## MnWNbTa in No. 44
MACE-MPA-0 (machine-learned potential) results
cell volume V: 127.4 Å³
number of atoms in the cell: 8
volume per atom: 15.92 Å³

## PbGe5Si2 in Pmm2
r2SCAN results
cell volume: 191.8 Å³
number of atoms in the cell: 8
volume per atom: 23.97 Å³

## La6Sb5As in C2/m
r2SCAN+rVV10 results
volume of the conventional unit cell (Z = 2): 813.8 Å³

## Cu$_{4}$Te$_{3}$Se in No. 31
r2SCAN results
volume of the unit cell (16 atoms): 376.5 Å³
volume per atom: 23.53 Å³

## P$_{2}$FeGaO$_{6}$ in No. 160
PBEsol results
unit cell volume (hexagonal axes, Z = 3): 379.2 Å³

## SnLiNa$_{2}$ in No. 166
r2SCAN results
volume of the unit cell (hexagonal axes): 581.8 Å³
number of atoms in the cell: 24

## BaAl3Ge in I4mm
r2SCAN results
unit cell volume (Z = 2): 230.5 Å³

## AlB3N2P2 in P21/m
GFN1-xTB (tight binding) results
volume of the unit cell (Z = 2): 207.5 Å³

## PtNiTa$_{4}$ in No. 97
PET-OMat-S (machine-learned potential) results
unit-cell volume (Z = 2): 200.8 Å³
volume per atom: 16.73 Å³

## Pb$_{2}$SrTe$_{3}$ in No. 71
r2SCAN results
volume of the conventional unit cell: 432.1 Å³
number of formula units Z: 2
volume per atom: 36.01 Å³

## NiPtRu$_{4}$ in No. 65
r2SCAN results
conventional cell volume: 161.0 Å³
number of atoms in the cell: 12

## CuIn2Si2As5 in P1
HSE06 results
conventional cell volume (Z = 1): 234.7 Å³
volume per atom: 23.47 Å³